First-principles data

With SevenNet-l3i5 (machine-learned potential), we obtain for hexagonal palladium monotelluride a unit cell volume (Z = 2) of 88.43 Å³ and a volume per atom of 22.11 Å³.

Calculations on Al7Mg [Fm-3m] with r2SCAN yield a unit cell volume of 530.6 Å³ and a number of formula units Z of 4.

Calculations on lonsdaleite-type elemental tin with PBE yield a unit cell volume of 146.9 Å³ and a number of atoms in the cell of 4.

Calculations on GeBiSbS4 [I-4m2] with PET-OMat-S (machine-learned potential) yield a unit cell volume of 339.3 Å³ and a number of formula units Z of 2.

Calculations on Pb6SnSi [Amm2] with r2SCAN yield a unit cell volume of 477.6 Å³, a number of atoms in the cell of 16 and a volume per atom of 29.85 Å³.

Calculations on AlRbC2O6 [R-3] with PBEsol yield a unit cell volume (hexagonal axes, 30 atoms) of 364.4 Å³.

With r2SCAN, we obtain for Sn8TiHf3 [P422] a unit cell volume (12 atoms) of 302.6 Å³.

Calculations on α-BeCl2 [Ibam] with SCAN yield a unit cell volume of 274.3 Å³ and a number of formula units Z of 4.

With PBEsol, we obtain for sodium metatantalate [R-3] a unit cell volume (hexagonal axes) of 383.7 Å³, a number of atoms in the cell of 30 and a volume per atom of 12.79 Å³.

Calculations on Pt3Sn4 [C2/m] with SG4 yield a unit cell volume of 285.3 Å³ and a number of formula units Z of 2.

Calculations on AgRb2PSe4 [P-1] with r2SCAN+rVV10 yield a unit cell volume of 479.2 Å³ and a number of atoms in the cell of 16.

With PBE, we obtain for Sn5Ge2Si5 [P3m1] a unit cell volume (Z = 1) of 331.4 Å³.